First-principles data

compound, symmetry, theory, mean atomic volume [Å³/atom]
Hg3Pb3Se5Te, P3m1, SG4, 34.5
AlRh3, P63/mmc, DFT (r2SCAN), 13.7